Task: estimate the PET-MAD-S 1.6 (machine-learned potential) result for orthorhombic CdPb3S3Se [No. 47].
Answer: bulk modulus 57 GPa

Q: What does r2SCAN give for orthorhombic Ti3GaN [No. 63]?
A: The resistivity at 300 K (a) is 16 μΩ cm, the resistivity at 300 K (b) is 100 μΩ cm and the resistivity at 300 K (c) is 38 μΩ cm.

Task: estimate the r2SCAN result for cubic Cs2NaCaF6 [No. 225].
Answer: interband ε2 (3 eV) 0.00 and interband ε2 (5 eV) 0.00

Q: What does r2SCAN give for orthorhombic Zr2Be2Cd [No. 65]?
A: The mean interband ε2 from 800 to 2500 nm is 30.